{"compound": "rubidium manganese gold telluride (RbMnAuTe₂)", "space_group": "Cmme, orthorhombic", "method": "r2SCAN+rVV10", "average volume per atom [Å³/atom]": 31.8}
{"compound": "CaNi₂Cu₃ intermetallic", "space_group": "P6/mmm, hexagonal", "method": "r2SCAN", "bulk modulus B [GPa]": 120}
{"compound": "Ca3AsP", "space_group": "P21/c", "method": "r2SCAN+rVV10", "E_form [eV/atom]": -1.32}
{"compound": "CrAl2", "space_group": "Pnma", "method": "r2SCAN", "bulk modulus B [GPa]": 100}
{"compound": "Cu₂Mn₃SnP₆O₂₄", "space_group": "P1, triclinic", "method": "r2SCAN+U", "zz component of the Sn electric-field-gradient tensor in its principal axis system [×10²¹ V/m²]": -8.66, "Sn quadrupolar asymmetry parameter ηQ": 0.47}
{"compound": "Y₃Mg₇Ru intermetallic", "space_group": "P6₃/mmc, hexagonal", "method": "r2SCAN", "plasma frequency [eV]": 2.94, "root-mean-square Fermi velocity [×10⁵ m/s]": 3.95, "figure of merit ρ0λ [×10⁻¹⁶ Ω m²]": 24.6, "smallest principal plasma frequency [eV]": 2.79, "largest principal plasma frequency [eV]": 3.22, "ρλ along the most favorable axis [×10⁻¹⁶ Ω m²]": 21.1}
{"compound": "Ba2U2O7", "space_group": "Imma", "method": "HSE06", "calculated smallest direct gap [eV]": 3.63, "crystal density [g/cc]": 7.58, "energy relative to the most stable decomposition products [meV atom⁻¹]": -89}
{"compound": "Y₃GeO₇", "space_group": "C222₁, orthorhombic", "method": "HSE06", "calculated bandgap energy [eV]": 1.64}